orthorhombic Ni₆Al₂BiSb (Pmm2, orthorhombic); MACE-MPA-0 (machine-learned potential); volume of the conventional unit cell (10 atoms) 151.9 Å³; volume per atom 15.19 Å³
Ca2SnSiO6 (C2/m); r²SCAN+D3(BJ)-ATM; unit-cell volume (20 atoms) 213.5 Å³